First-principles data

compound  symmetry  functional  result
orthorhombic Mo2SiGe  No. 47  PET-OMAD-S (machine-learned potential)  volume of the unit cell (4 atoms) 58.47 Å³
trigonal Cd2Al2Se3Te2  No. 164  vdW-DF  volume of the unit cell (Z = 1) 268.2 Å³; volume per atom 29.81 Å³
CaAl4ON4  R3m  r²SCAN  volume of the unit cell (hexagonal axes) 333.0 Å³; number of formula units Z 3
Sc2Se2S  C2/m  HSE06  volume of the unit cell (20 atoms) 462.2 Å³
MgPt3Ag2  P-3m1  PET-OMat-S (machine-learned potential)  volume of the unit cell 98.32 Å³; number of formula units Z 1
monoclinic Ba2WF8  No. 12  r2SCAN+U  volume of the unit cell (Z = 2) 403.7 Å³
CeAl2  Fd-3m  PBEsol, at 300 K with vibrations, on the crystal relaxed again in that  volume of the unit cell 492.7 Å³; number of formula units Z 8
hexagonal SiSn  No. 186  GGA-PBEsol  volume of the unit cell 107.7 Å³; number of atoms in the cell 4; volume per atom 26.91 Å³